Calculations on NaTiSi2O6 [P-1] with r2SCAN+U yield an average phonon frequency of the Na atoms of 191 cm-1, an average phonon frequency of the Ti atoms of 297 cm-1, an average phonon frequency of the Si atoms of 589 cm-1 and an average phonon frequency of the O atoms of 508 cm-1.

Calculations on GaAs0.3125P0.6875/In0.125Ga0.875P on GaP(001) with HSE06+SOC yield a conduction band lineup (second layer measured from the first layer) of -0.024 eV, a valence band lineup (first layer measured from the second layer) of 0.191 eV, a theoretical E_g(first layer) of 1.939 eV and a theoretical E_g(second layer) of 2.106 eV.

With DFT-r2SCAN, we obtain for TaN [P-62m] an interband contribution to ε_2 at 0.5 eV of 0.00, an interband contribution to ε_2 at 0.75 eV of 0.02, an interband contribution to ε_2 at 1 eV of 0.82, an interband contribution to ε_2 at 1.25 eV of 15, an interband contribution to ε_2 at 1.5 eV of 27 and an interband contribution to ε_2 at 2 eV of 12.

Calculations on VCrMnRu [F-43m] with DFT-r2SCAN yield a σ_abs/V for a small spherical nanoparticle in water at λ = 400–700 nm of 7.8 μm²/μm³ and a σ_abs/V for a small spherical nanoparticle in water at λ = 700–1350 nm of 3.3 μm²/μm³.

Calculations on Sr2SmSbO6 (10-1) [P2_1/c] (O termination above O and O) with DFT-r2SCAN yield a surface energy γ of 1.3 J/m2.

Calculations on Cr3Rh3Ir2 [Immm] with r2SCAN+SOC yield a magnetic anisotropy energy density of 10.0 MJ/m³, a MCA energy of 2.3 meV per magnetic atom, an anisotropy field B_a of 120 T, a magnetic hardness parameter κ of 17.53, a BH_max limit of 8 kJ/m³ and a spin contribution to the magnetization of 0.20 T.

With PBEsol+DMFT at 600 K with a fixed double counting, paramagnetic, we obtain for Fe5Si3 [P6_3/mcm] a DMFT spectral gap in the paramagnetic state of 0.0 eV, a m*/m_DFT from DMFT of 2.66, a Sommerfeld coefficient γ per formula unit from DMFT of 110.5 mJ/(mol K²), a largest DMFT instantaneous on-site magnetic moment (z component) of 2.02 Bohr magnetons and a largest persistent on-site moment along one axis in the paramagnetic DMFT solution of 1.13 Bohr magnetons. Measurements on it find a band gap of 0 eV (metallic, no gap).

With PET-OMat-S (machine-learned potential), we obtain for Li2RhO2F [P-3m1] a G_Hill of 40.80 GPa, a modulus of elasticity (Hill average) of 107.4 GPa, an elastic constant C11 of 187.9 GPa, an elastic constant C12 of 80.58 GPa, an elastic constant C13 of 57.41 GPa and an elastic constant C33 of 132.1 GPa.

With N12, we obtain for Ca8Zn3Ag [P422] a formation enthalpy of -0.1 eV atom⁻¹.

With DFT-r2SCAN, we obtain for Sc6As3TeS2 [C2/m] a stiffness matrix element C46 of -7.9 GPa.

With r2SCAN+U, we obtain for MgCo2(PO4)2 [P2_1/c] an unsigned quadrupole coupling constant (QCC) of Co of 68.1 MHz, a highest nuclear quadrupole resonance frequency of cobalt of 14.4 MHz, a V_zz at the P nucleus of -1.05 ×10²¹ V/m² and a phosphorus electric field gradient (EFG) asymmetry parameter of 0.58.

With DFT-r2SCAN, we obtain for K3Tm(PO4)2 [P2_1/m] (remark: 4f levels left out) an energy above the ground-state hull of 0.0 meV/atom and a density of 4.14 g cm⁻³.